DFT results

compound; symmetry; functional; remark; E_mix (ref. Ir4Rh3 and Ir4Ag3, both I4/mmm) [meV per atom]
RhAg2Ir4; Cmcm; BEEF-vdW; doubtful: it includes the strain energy of another functional's geometry; 112.5